Calculated properties

monoclinic Mg4Ca3SrSi8O24 [P2] | r2SCAN+SOC | valence spin splitting 0.00 meV | conduction spin splitting 0.00 meV
Ca4NH5 [Immm] | r2SCAN+SOC | valence spin splitting 0.00 meV | valence spin splitting coefficient α 0.00 eV Å | conduction spin splitting 0.00 meV | conduction spin splitting coefficient α 0.00 eV Å
ZnSnF4 [P-1] | r2SCAN+SOC | valence spin splitting 0.00 meV | valence spin splitting coefficient α 0.00 eV Å | conduction spin splitting 0.00 meV | conduction spin splitting coefficient α 0.00 eV Å
tetragonal Nb2BaK2O7 [I4/mmm] | r2SCAN+SOC | valence spin splitting 0.00 meV | valence spin splitting coefficient α 0.00 eV Å | conduction spin splitting 0.00 meV | conduction spin splitting coefficient α 0.00 eV Å
K2AsOF5 [I4mm] | r2SCAN+SOC | valence spin splitting 0.00 meV | conduction spin splitting 0.00 meV
CaLa2ZrO6 [R3] | r2SCAN+SOC | valence spin splitting 19 meV | conduction spin splitting 23 meV | conduction spin splitting coefficient α 0.10 eV Å
hexagonal Zn3LaN3 [P6_3/mmc] | r2SCAN+SOC | valence spin splitting 0.00 meV | valence spin splitting coefficient α 0.00 eV Å | conduction spin splitting 0.00 meV | conduction spin splitting coefficient α 0.00 eV Å
monoclinic Al10PdBa3O20 [C2/m] | r2SCAN+SOC | valence spin splitting 0.00 meV | valence spin splitting coefficient α 0.00 eV Å | conduction spin splitting 0.00 meV | conduction spin splitting coefficient α 0.00 eV Å